| crystal | symmetry | method | result |
|---|---|---|---|
| Ge₃TeSe₂ | P2₁/m | r²SCAN+rVV10 | electrons per atom (filled shells, Ge 4s) 1.8; band centre from the valence band top (filled shells, Ge 4s) -7.45 eV; electrons per atom (filled shells, Ge 4p) 2.1; electrons per atom (filled shells, Te 5s) 1.8; band centre from the valence band top (filled shells, Te 5s) -11.51 eV; electrons per atom (filled shells, Te 5p) 4.1 |
| Ag2GaBSe4 | I-4 | r2SCAN | electrons per atom (filled shells, Ag 4d) 9.9; band centre from the valence band top (filled shells, Ag 4d) -3.33 eV; electrons per atom (filled shells, Ga 4s) 1.1; band centre from the valence band top (filled shells, Ga 4s) -7.47 eV; electrons per atom (filled shells, Ga 4p) 1.7; electrons per atom (filled shells, B 2p) 2.3 |
| Ca₂NiCu₄Ga₃ | P-4m2 | r2SCAN | electrons per atom (filled shells, Ni 3d) 9.0; band centre from the Fermi level (filled shells, Ni 3d) -1.31 eV; electrons per atom (filled shells, Cu 3d) 9.7; band centre from the Fermi level (filled shells, Cu 3d) -3.31 eV; electrons per atom (filled shells, Ga 4s) 1.5; band centre from the Fermi level (filled shells, Ga 4s) -6.50 eV |
| ZrPd₇ | Fm-3m | r2SCAN | electrons per atom (filled shells, Zr 4d) 2.7; band centre from the Fermi level (filled shells, Zr 4d) -3.46 eV; electrons per atom (filled shells, Pd 4d) 9.3; band centre from the Fermi level (filled shells, Pd 4d) -2.75 eV |
| Ni₂PdTe₆ | P-31m | r²SCAN+rVV10 | electrons per atom (filled shells, Te 5p) 4.2; band centre from the Fermi level (filled shells, Te 5p) -3.59 eV |
| monoclinic BaBiO₃ | C2/m | r2SCAN | electrons per atom (filled shells, O 2p) 5.1; band centre from the valence band top (filled shells, O 2p) -2.84 eV |
| Ta₂MnB₂ | P4/mbm | r2SCAN | electrons per atom (filled shells, Ta 5d) 3.9; band centre from the Fermi level (filled shells, Ta 5d) -3.52 eV; electrons per atom (filled shells, Mn 3d) 5.8; band centre from the Fermi level (filled shells, Mn 3d) -2.16 eV; electrons per atom (filled shells, B 2p) 2.6; band centre from the Fermi level (filled shells, B 2p) -4.26 eV |
| Sr₃Co₄Si₄ | I-43m | r2SCAN | electrons per atom (filled shells, Co 3d) 8.0; band centre from the Fermi level (filled shells, Co 3d) -1.76 eV; electrons per atom (filled shells, Si 3p) 3.4; band centre from the Fermi level (filled shells, Si 3p) -2.63 eV |
| C₁₀H₇F₂MnO₂ | P-1 | r²SCAN+rVV10 | electrons per atom (filled shells, O 2p) 4.4; band centre from the valence band top (filled shells, O 2p) -6.18 eV; electrons per atom (filled shells, F 2p) 5.1; band centre from the valence band top (filled shells, F 2p) -6.76 eV |
| La₂Pt₃Sn₅ | Cmc2₁ | r2SCAN | electrons per atom (filled shells, La 5d) 2.3; band centre from the Fermi level (filled shells, La 5d) -3.23 eV; electrons per atom (filled shells, La 4f) 0.2; band centre from the Fermi level (filled shells, La 4f) -2.21 eV; electrons per atom (filled shells, Pt 5d) 9.0; band centre from the Fermi level (filled shells, Pt 5d) -4.03 eV |
| AgIr₂S₄ | Fd-3m | r2SCAN | electrons per atom (filled shells, Ag 4d) 9.7; band centre from the Fermi level (filled shells, Ag 4d) -3.74 eV; electrons per atom (filled shells, Ir 5d) 7.5; band centre from the Fermi level (filled shells, Ir 5d) -2.78 eV; electrons per atom (filled shells, S 3p) 4.5; band centre from the Fermi level (filled shells, S 3p) -4.07 eV |
| Y₃PdTe₂ | C2/m | r²SCAN+rVV10 | electrons per atom (filled shells, Y 4d) 2.0; band centre from the Fermi level (filled shells, Y 4d) -2.67 eV; electrons per atom (filled shells, Pd 4d) 9.2; band centre from the Fermi level (filled shells, Pd 4d) -3.65 eV; electrons per atom (filled shells, Te 5s) 1.6; band centre from the Fermi level (filled shells, Te 5s) -12.30 eV |